Simulation summary

Al2Fe7 (P-3m1) by DFT (PBEsol) → magnetic moment 13.99 μB per formula unit
Mg2TeSe (P-4m2) by DFT (r2SCAN) → magnetic moment 0.00 μB per formula unit
MoNbSn2 (Cmmm) by DFT (r2SCAN) → magnetic moment 0.00 μB per formula unit
Cu2NiRu (I4/mmm) by DFT (PBE) (remark: another spin order may be lower) → magnetic moment 1.96 μB per formula unit